Simulation summary

Within r2SCAN, Al$_3$InAsSb$_3$ (Cm) is found to have a unit cell volume (16 atoms) of 463.4 Å³ and a volume per atom of 28.96 Å³.
Within PBEsol, L12 PtAu$_3$ is found to have a unit-cell volume (Z = 1) of 65.86 Å³.
VNi$_5$Cu$_2$ (I4/mmm) was studied in MACE-MPA-0 (machine-learned potential), where its volume of the unit cell (16 atoms) equals 182.3 Å³.
Within HSE06+D3, PbTe (Cmcm) is found to have a conventional cell volume of 252.8 Å³ and a number of atoms in the cell of 8.